Calculated properties

Crystal	Method	Remark	Result
monolayer MoTe2 on Ir(111)	r2SCAN+rVV10	-	unrelaxed work of adhesion 1.45 J m⁻²; equilibrium interlayer distance deq 2.51 Å; contact work function 5.63 eV; vacuum-level shift ΔE_vac upon sheet adsorption -1.24 eV
monolayer PdSe2 on NbS2	r2SCAN+rVV10	-	unrelaxed work of adhesion 0.332 J m⁻²; equilibrium interlayer distance deq 2.97 Å; contact work function 6.29 eV; vacuum-level shift ΔE_vac upon sheet adsorption -0.746 eV
monolayer MoSSe (Se side down) on Ta(110)	r2SCAN+rVV10	-	unrelaxed work of adhesion 1.83 J m⁻²; equilibrium interlayer distance deq 2.37 Å; contact work function 4.97 eV; vacuum-level shift ΔE_vac upon sheet adsorption 0.260 eV
monolayer PtSe2 on RuAl(110)	r2SCAN+rVV10	the sheet didn't stay whole	unrelaxed work of adhesion 1.81 J m⁻²; equilibrium interlayer distance deq 2.30 Å; contact work function 4.84 eV; vacuum-level shift ΔE_vac upon sheet adsorption 0.195 eV
single-layer ZrNCl supported on Co (10-10)	r2SCAN+rVV10	-	unrelaxed work of adhesion 0.439 J m⁻²; equilibrium interlayer distance deq 2.692 Å; contact work function 4.842 eV; vacuum-level shift ΔE_vac upon sheet adsorption -0.142 eV
single-layer GeSe supported on W (100)	r2SCAN+rVV10	the sheet didn't stay whole	unrelaxed work of adhesion 5.560 J m⁻²; contact work function 4.197 eV; vacuum-level shift ΔE_vac upon sheet adsorption 0.291 eV
single-layer ZrSe2 supported on HfN (100)	r2SCAN+rVV10	-	unrelaxed work of adhesion 1.886 J m⁻²; equilibrium interlayer distance deq 2.725 Å; contact work function 2.293 eV; vacuum-level shift ΔE_vac upon sheet adsorption 2.659 eV
monolayer Sb2Te3 on Pb(111)	r2SCAN+rVV10	-	unrelaxed work of adhesion 0.434 J m⁻²; equilibrium interlayer distance deq 3.219 Å; contact work function 3.880 eV; vacuum-level shift ΔE_vac upon sheet adsorption 0.354 eV
monolayer WSi2N4 on Hf(0001)	r2SCAN+rVV10	-	unrelaxed work of adhesion 0.312 J m⁻²; equilibrium interlayer distance deq 3.72 Å; contact work function 4.46 eV; vacuum-level shift ΔE_vac upon sheet adsorption -0.822 eV
single-layer InSe supported on graphite	r2SCAN+rVV10	-	unrelaxed work of adhesion 0.272 J m⁻²; equilibrium interlayer distance deq 3.45 Å; contact work function 4.231 eV; vacuum-level shift ΔE_vac upon sheet adsorption 0.230 eV
monolayer PtS2 on Pb(100)	r2SCAN+rVV10	-	unrelaxed work of adhesion 0.474 J m⁻²; equilibrium interlayer distance deq 2.88 Å; contact work function 3.95 eV; vacuum-level shift ΔE_vac upon sheet adsorption 1.04 eV
single-layer BiOBr supported on Mo (110)	r2SCAN+rVV10	-	unrelaxed work of adhesion 0.695 J m⁻²; equilibrium interlayer distance deq 2.58 Å; contact work function 4.80 eV; vacuum-level shift ΔE_vac upon sheet adsorption -0.583 eV
single-layer GaSe supported on Pt3Sn (111)	r2SCAN+rVV10	-	unrelaxed work of adhesion 0.670 J m⁻²; equilibrium interlayer distance deq 2.67 Å; contact work function 5.25 eV; vacuum-level shift ΔE_vac upon sheet adsorption -0.984 eV
monolayer GaSe on graphite	r2SCAN+rVV10	-	unrelaxed work of adhesion 0.280 J m⁻²; equilibrium interlayer distance deq 3.485 Å; contact work function 4.315 eV; vacuum-level shift ΔE_vac upon sheet adsorption 0.224 eV
single-layer PbI2 supported on Ta (100)	r2SCAN+rVV10	the sheet didn't stay whole	unrelaxed work of adhesion 2.20 J m⁻²; equilibrium interlayer distance deq 2.47 Å; contact work function 3.95 eV; vacuum-level shift ΔE_vac upon sheet adsorption 0.696 eV
monolayer WSe2 on TaN(110)	r2SCAN+rVV10	-	unrelaxed work of adhesion 1.22 J m⁻²; equilibrium interlayer distance deq 2.61 Å; contact work function 4.38 eV; vacuum-level shift ΔE_vac upon sheet adsorption -0.363 eV
single-layer PdSe2 supported on 1T-TaS2	r2SCAN+rVV10	-	unrelaxed work of adhesion 0.308 J m⁻²; equilibrium interlayer distance deq 3.00 Å; contact work function 5.19 eV
single-layer Sb2Te3 supported on Bi (0001)	r2SCAN+rVV10	-	unrelaxed work of adhesion 0.316 J m⁻²; equilibrium interlayer distance deq 3.212 Å; contact work function 3.965 eV; vacuum-level shift ΔE_vac upon sheet adsorption 0.247 eV
single-layer h-BN supported on Rh (110)	r2SCAN+rVV10	-	unrelaxed work of adhesion 0.949 J m⁻²; equilibrium interlayer distance deq 2.442 Å; contact work function 4.499 eV
single-layer MoTe2 supported on Cu (100)	r2SCAN+rVV10	-	unrelaxed work of adhesion 1.00 J m⁻²; equilibrium interlayer distance deq 2.51 Å; contact work function 4.66 eV
monolayer WSe2 on VS2	r2SCAN+rVV10	-	unrelaxed work of adhesion 0.325 J m⁻²; equilibrium interlayer distance deq 3.33 Å; contact work function 5.68 eV; vacuum-level shift ΔE_vac upon sheet adsorption -0.439 eV
single-layer MoSSe (S side down) supported on Au (111)	r2SCAN+rVV10	-	unrelaxed work of adhesion 0.634 J m⁻²; equilibrium interlayer distance deq 2.848 Å; contact work function 5.354 eV; vacuum-level shift ΔE_vac upon sheet adsorption -1.198 eV
single-layer α-In2Se3 (octahedral In down) supported on TaN (110)	r2SCAN+rVV10	the sheet didn't stay whole	unrelaxed work of adhesion 4.137 J m⁻²; equilibrium interlayer distance deq 2.336 Å; contact work function 4.319 eV; vacuum-level shift ΔE_vac upon sheet adsorption -0.136 eV
monolayer HfSe2 on Au(100)	r2SCAN+rVV10	-	unrelaxed work of adhesion 0.651 J m⁻²; equilibrium interlayer distance deq 2.697 Å; contact work function 5.161 eV; vacuum-level shift ΔE_vac upon sheet adsorption -0.221 eV
single-layer BiOBr supported on Ga (010)	r2SCAN+rVV10	-	unrelaxed work of adhesion 0.232 J m⁻²; equilibrium interlayer distance deq 3.461 Å; contact work function 4.897 eV
single-layer PtS2 supported on Ru (11-20)	r2SCAN+rVV10	the sheet didn't stay whole	unrelaxed work of adhesion 5.393 J m⁻²; equilibrium interlayer distance deq 1.37 Å; contact work function 4.463 eV; vacuum-level shift ΔE_vac upon sheet adsorption 1.143 eV
monolayer Bi2Te3 on NiAl(110)	r2SCAN+rVV10	the sheet didn't stay whole	unrelaxed work of adhesion 1.387 J m⁻²; equilibrium interlayer distance deq 2.339 Å; contact work function 4.902 eV; vacuum-level shift ΔE_vac upon sheet adsorption -0.430 eV
monolayer arsenene on Ir(111)	r2SCAN+rVV10	the sheet didn't stay whole	unrelaxed work of adhesion 2.08 J m⁻²; equilibrium interlayer distance deq 2.23 Å; contact work function 5.62 eV; vacuum-level shift ΔE_vac upon sheet adsorption -0.921 eV
single-layer PbI2 supported on Rh (111)	r2SCAN+rVV10	-	unrelaxed work of adhesion 0.686 J m⁻²; equilibrium interlayer distance deq 2.762 Å; contact work function 5.298 eV; vacuum-level shift ΔE_vac upon sheet adsorption -1.005 eV
single-layer WS2 supported on Ag (100)	r2SCAN+rVV10	-	unrelaxed work of adhesion 0.677 J m⁻²; equilibrium interlayer distance deq 2.678 Å; contact work function 4.353 eV
single-layer α-In2Se3 (octahedral In down) supported on Sc (0001)	r2SCAN+rVV10	the sheet didn't stay whole	unrelaxed work of adhesion 7.19 J m⁻²; equilibrium interlayer distance deq 1.29 Å; contact work function 3.56 eV; vacuum-level shift ΔE_vac upon sheet adsorption 0.620 eV
monolayer arsenene on IrO2(110)	r2SCAN+rVV10	the sheet didn't stay whole	unrelaxed work of adhesion 1.57 J m⁻²; equilibrium interlayer distance deq 1.47 Å; contact work function 5.97 eV; vacuum-level shift ΔE_vac upon sheet adsorption -1.62 eV